orthorhombic La<sub>2</sub>Ga<sub>3</sub>Ge [Pmm2] by r2SCAN meta-GGA => real permittivity ε′ at 633 nm -3.8, imaginary part of the dielectric constant at a wavelength of 633 nm 17
tetragonal Y<sub>2</sub>ZrAlN [P4/mmm] by r2SCAN meta-GGA => real permittivity ε′ at 633 nm 7.5, imaginary part of the dielectric constant at a wavelength of 633 nm 27